Calculations on the MgB9N(10-11) surface (R-3m, rhombohedral) (terminated by 3 B, with B beneath) with r²SCAN yield a surface energy of 2.8 J/m².

Calculations on the Cu3In2Ga3P2S6(110) surface (I-42m, tetragonal) with r2SCAN+rVV10 yield a surface energy of 0.7 J/m².

Calculations on the (102) surface of Pt5Be3 (P4/mmm) with r²SCAN yield a surface energy of 2.0 J/m².